DFT results

At the r²SCAN level, TlAgMoO₅ (space group C2/c, No. 15) shows a volume of 16 Å³/atom.